Computed values

Within r2SCAN+rVV10, a film of LaCuO₃(112̄0) [R3̄c] on LaAlO₃(101̄4) [R3̄c] (remark: this method failed a lab check: work of separation) is found to have a W_sep of 3.21 J m⁻².